As$_{3}$Ga$_{3}$In$_{2}$P$_{2}$ (Imm2) (-1% (001) biaxial strain) was studied in HSE06, where its longest Ga bond length in the first coordination shell equals 2.465 angstrom and its ε$_{zz}$ (z normal to the (001) plane) equals 0.915 %.

β-digallium triselenide was studied in r²SCAN (remark: signs depend on the cell's orientation), where its nonlinear optical coefficient d$_{33}$ equals 78.1 pm/V, its nonlinear optical coefficient d$_{12}$ equals 40.3 pm/V, its nonlinear optical coefficient d$_{11}$ equals -36.4 pm/V, its nonlinear optical coefficient d$_{32}$ equals -29.0 pm/V, its nonlinear optical coefficient d$_{31}$ equals -22.7 pm/V and its nonlinear optical coefficient d$_{13}$ equals 2.42 pm/V.

The 119Sn Mössbauer resonance in intermetallic Ni$_{9}$In$_{2}$Sn (P4/mmm) was studied in r²SCAN, where its Sn Mössbauer isomer shift with respect to CaSnO$_{3}$ or SnO$_{2}$ equals 1.40 mm/s, its tin quadrupole splitting Δ equals 0.01 mm/s, its V$_{zz}$(Sn) equals -0.148 ×10²¹ V/m² and its asymmetry parameter of the electric field gradient at Sn equals 0.00.

Within r2SCAN+U and HSE06, CuNi$_{9}$O$_{10}$ (copper nickel oxide) (P-1) is found to have a frequency of the strongest IR mode of 389 cm^-1, a band strength A of the most intense IR absorption of 3387 km/mol, a total integrated IR intensity of 11201 km/mol and a highest LO frequency of the IR-active modes of 604 cm^-1.

Co$_{2}$Sb$_{2}$Se$_{5}$ (P2/m) was studied in r2SCAN+rVV10, where its formation energy per atom equals -0.28 eV atom⁻¹.

SmAuGe (samarium gold germanide) (P6$_{3}$mc) was studied in r²SCAN, where its plasma frequency ω$_{p}$ equals 1.61 eV, its Fermi velocity v$_{F}$ (rms) equals 2.92 ×10⁵ m/s, its interconnect figure of merit ρλ equals 80.1 ×10⁻¹⁶ Ω m², its minimum unscreened plasma frequency equals 1.14 eV, its ω$_{p}$,max equals 1.80 eV and its electrical resistivity times electron mean free path (ρ·λ) for transport along the best axis equals 67.5 ×10⁻¹⁶ Ω m².

Within r²SCAN, La$_{3}$ScP$_{5}$ (lanthanum scandium phosphide) (P6$_{3}$/mcm) is found to have a volume of 22.2 Å³/atom.

Within dielectric-dependent PBE0, the a-Dy$_{0.6}$Al$_{0.4}$O$_{1.5}$/InP insulator-semiconductor interface (remark: a learned potential made the glass; this method failed its lab check; 4f levels left out) is found to have a calculated forbidden gap width of the dielectric of 6.259 eV.